Calculated properties

scheelite LuNbO4 (I41/a), W on Nb's site / r2SCAN with HSE06 band edges (remark: further charges may be stable) / unpaired electrons (charge +1): 0.00 / unpaired electrons (charge 0): 1
monoclinic Mg₃Te₂Se (No. 9), N(Te), site 4a at 0.39 0.25 0.64 / r2SCAN+rVV10 with HSE06 band edges (remark: further charges may be stable) / unpaired electrons (charge 0): 1 / unpaired electrons (charge -1): 0.00
rhombohedral aluminum fluoride, Taᵢ / r2SCAN with HSE06 band edges / unpaired electrons (charge -2): 1
rock-salt SrO (Fm-3m), Li on Sr's site / r2SCAN with HSE06 band edges (remark: further charges may be stable) / unpaired electrons (charge 0): 1 / unpaired electrons (charge -1): 0.00